Calculated properties

At the r²SCAN+D3(BJ)-ATM level, ordered Ba0.5Sr0.5ZrO3 (I-42m, no. 121) (remark: doubtful) shows a direction-averaged hole mass m_h (harmonic mean) of 2.589 m_0.
At the DFT (LDA) level, Al6P5As (Pmm2, no. 25) shows a direction-averaged hole mass m_h (harmonic mean) of 0.422 m_0.
At the rev-vdW-DF2 level, C10F8 (P21/c) (+0.8% uniaxial strain along [010]) shows a direction-averaged hole mass m_h (harmonic mean) of 7.079 m_0.
At the MGGAC level, AuIn4AlSe8 (P-42m) (remark: doubtful) shows a direction-averaged hole mass m_h (harmonic mean) of 1.097 m_0.
According to r²SCAN+D3(BJ), Mg2Al2S2Se3 (P-3m1, no. 164) has a direction-averaged hole mass m_h (harmonic mean) of 0.586 m_0.
According to DFT-PBEsol, BeCdSe2 (Pmn21, no. 31) (remark: doubtful) has a direction-averaged hole mass m_h (harmonic mean) of 0.714 m_0.
According to DFT-r2SCAN, Zn7Se6Te (Imm2, no. 44) has a direction-averaged hole mass m_h (harmonic mean) of 0.339 m_0.
At the PBEsol+D3(BJ) level, CaK2Se2 (P-3m1, no. 164) shows a direction-averaged hole mass m_h (harmonic mean) of 2.296 m_0.
According to HSE06+D3(BJ), K2ThIBr5 (Cm) (remark: doubtful) has a direction-averaged hole mass m_h (harmonic mean) of 1.800 m_0.
According to rVV10, an ultrathin sheet of ordered Hf0.25Zr0.75Se2 (R-3m, no. 166) (number of layers: 1) has a direction-averaged hole mass m_h (harmonic mean) of 0.181 m_0.
At the DFT-PBEsol level, ordered Rb0.5K2.5P (P3m1, no. 156) (remark: doubtful: the gap is so narrow that the bands may be inverted) shows a direction-averaged hole mass m_h (harmonic mean) of 1.572 m_0.
At the DFT-r2SCAN level, NaBaPbNbO6 (F-43m, no. 216) (remark: doubtful) shows a direction-averaged hole mass m_h (harmonic mean) of 1.521 m_0.
According to DFT-PBEsol, MgZn2S2Se (I-4m2, no. 119) has a direction-averaged hole mass m_h (harmonic mean) of 0.409 m_0, a G_H of 25.66 GPa, a modulus of elasticity (Hill average) of 68.28 GPa, a single-crystal elastic constant C11 of 111.1 GPa and a single-crystal elastic constant C12 of 33.93 GPa.
According to DFT-PBEsol, CdHgZn2S3Se (Cm) has a direction-averaged hole mass m_h (harmonic mean) of 0.234 m_0.
According to optB88-vdW, Zn2ScPN4 (I-4, no. 82) has a direction-averaged hole mass m_h (harmonic mean) of 1.399 m_0.
At the GLLB-SC level, ordered Hg0.5Zn0.5S0.5Se0.5 (P63mc, no. 186) shows a direction-averaged hole mass m_h (harmonic mean) of 0.194 m_0.